{"compound": "RhCu", "space_group": "No. 59", "method": "WC", "remark": "doubtful: it includes the strain energy of another functional's geometry", "formation energy [eV per atom]": 0.07}
{"compound": "NaCaP", "space_group": "Pnma", "method": "PBEsol", "formation energy [eV per atom]": -0.80}
{"compound": "LuZn2Ga2", "space_group": "No. 139", "system": "spin-unpolarized", "method": "r2SCAN", "formation energy [eV per atom]": -0.38}
{"compound": "Pb5I2F8", "space_group": "No. 160", "method": "r2SCAN+rVV10", "formation energy [eV per atom]": -2.19}
{"compound": "Ru2VGa", "space_group": "Fm-3m", "method": "r2SCAN+rVV10", "formation energy [eV per atom]": -0.56}
{"compound": "TiTaO4", "space_group": "No. 65", "method": "r2SCAN", "formation energy [eV per atom]": -3.12}
{"compound": "LaYB2N2", "space_group": "No. 38", "method": "r2SCAN", "formation energy [eV per atom]": -1.26}
{"compound": "NaSrP", "space_group": "No. 194", "method": "r2SCAN", "formation energy [eV per atom]": -0.90}